DFT results

AgV2(PO4)(P2O7) (#15) / r2SCAN+U / average Bader volume of Ag 20.6 Å³ / average Bader volume of V 8.0 Å³ / average Bader volume of P 2.7 Å³ / average Bader volume of O 13.9 Å³
Co3Ru (#187) / PBEsol+DMFT at 600 K with a fixed double counting / magnetic-ion contribution to the states at the poorer edge of the DMFT gap (0 if there is no gap or a wide band sets it) 0.00 %
AgCu3Mn4O12 (Im-3) / HSE06 / largest magnitude of the magnetisation integrated over one Mn-centred atomic sphere 2.64 μ_B / largest magnitude of the magnetisation integrated over one Cu-centred atomic sphere 0.72 μ_B
Mo2SSe2Te (Pm), +2% biaxial strain in the (001) plane, other dimensions held / HSE06+D3 / calculated bandgap energy 1.19 eV
CsEuVS4 (#11) / r2SCAN+rVV10 / electron m* (∥ b) 1.4 m_e / conduction-band effective mass along a 2.8 m_e / out-of-plane (⊥ ab) electron effective mass m* 29 m_e
orthorhombic SiS2, -1.5% [010] uniaxial strain / PBEsol on HSE06 bands + SOC / electron mobility averaged over all directions at 300 K 80.88 cm²/(V s) / electron mobility parallel to the applied stress at 300 K 82.68 cm²/(V s) / μ_n (⊥ stress, avg., 300 K) 79.99 cm²/(V s) / μ_p at 300 K (isotropic average) 28.02 cm²/(V s) / μ_p (∥ stress, 300 K) 9.973 cm²/(V s) / 300 K mobility of holes averaged over directions perpendicular to the stress 37.04 cm²/(V s)
amorphous In2O3-SnO2 (molar ratio 75.4:24.6) / r²SCAN (remark: a learned potential made the glass) / static k value 16.591
AgTeO2(NO3) (#60), (110)-oriented surface, outermost layer Ag, subsurface 2 O, from the bulk band edges / HSE06 / E_vac − E_CBM 3.66 eV
Rb2SnIBr5 (#107) / r2SCAN+rVV10 / closest Sn–Br contact distance 2.62 Å / closest Sn–I contact distance 2.82 Å / closest Rb–Br contact distance 3.80 Å
LuCu3Al2 (Cmmm) / r²SCAN / imaginary part of the interband dielectric function at 3 eV 14 / imaginary part of the interband dielectric function at 5 eV 7.5
UPd2Si2 (#139) / r²SCAN / resistivity–mean free path product along the worst axis 19.2 ×10⁻¹⁶ Ω m²
SnV(BO3)2 (#148) / HSE06 / calculated bandgap energy 2.32 eV
Cu2MgSnTe4 (#82), antimony atom occupying a tin lattice site (Sb_Sn), growth conditions most conducive to defect formation / r2SCAN+rVV10 with HSE06 band edges / formation energy at the VBM for charge state +1 0.38 eV / formation energy at the VBM for charge state 0 0.70 eV / formation energy at the VBM for charge state -1 1.43 eV
ordered SnS0.4Se0.4Te0.2 (#160) / HSE06 / formation energy from the elements -0.34 eV per atom
RbBe2MnCl8 (#2) / r2SCAN+U+rVV10 / magnetic polarization J 0.17 T
Ba2Zn4GaSi3 (P-4m2) / r²SCAN / cell volume per atom 20.8 Å3/atom